Calculations on tetragonal Ni5Ru4 (No. 87) with DFT-r2SCAN (remark: doubtful) yield a conventional cell volume of 219.2 Å³, a number of atoms in the cell of 18 and a volume per atom of 12.18 Å³.

With DFT (LDA), we obtain for tetragonal ZnMgY4 (No. 123) a cell volume of 152.9 Å³ and a number of formula units Z of 1.

Calculations on trigonal B2NP (No. 156) with r²SCAN+rVV10 yield a unit cell volume of 132.1 Å³ and a number of atoms in the cell of 12.

Calculations on Mg3MnTa3N8 (R-3m) with DFT-r2SCAN yield a unit-cell volume (hexagonal axes) of 482.9 Å³ and a number of atoms in the cell of 45.

With DFT-PBE, we obtain for tetragonal GeC3 (No. 115) a cell volume of 35.07 Å³ and a number of atoms in the cell of 4.

Calculations on orthorhombic NbWTe4 (No. 38) with r²SCAN+rVV10 yield a cell volume V (Z = 2) of 317.8 Å³.

With DFT-PBE, we obtain for tetragonal TiZrO4 (No. 141) a cell volume (24 atoms) of 301.5 Å³ and a volume per atom of 12.56 Å³.

Calculations on monoclinic Sr2Sb2O2S3 (No. 13) with DFT-r2SCAN yield a unit-cell volume of 402.5 Å³, a number of atoms in the cell of 18 and a volume per atom of 22.36 Å³.